At the DFT-r2SCAN level, intermetallic Hf$_2$TiZn$_6$ (space group P6/mmm, #191) shows a field gradient Vzz (Hf) of -32.0 ×10²¹ V/m², a field gradient's asymmetry (Hf) of 0.01, a quadrupole coupling size (Hf) of 2609 MHz, a highest NQR line (Hf) of 559 MHz, a field gradient Vzz (Ti) of -5.24 ×10²¹ V/m² and a field gradient's asymmetry (Ti) of 0.01.

According to r2SCAN+U, CaTi$_3$(BO$_3$)$_4$ (space group C2, #5) has an electrons per atom (filled shells, Ti 3d) of 2.0, a band centre from the valence band top (filled shells, Ti 3d) of -4.36 eV, an electrons per atom (filled shells, B 2p) of 1.0, a band centre from the valence band top (filled shells, B 2p) of -7.15 eV, an electrons per atom (filled shells, O 2p) of 5.0 and a band centre from the valence band top (filled shells, O 2p) of -5.47 eV.

At the DFT-r2SCAN level, intermetallic Sc$_2$MgPt$_4$Zn (space group R$\bar{3}$m, #166) shows an absorption of a small sphere in water (400 to 700 nm) of 32 μm²/μm³ and an absorption of a small sphere in water (700 to 1350 nm) of 2.5 μm²/μm³.

According to DFT-r2SCAN, a sheet of In3GaSe3S has an electron affinity of 4.29 eV.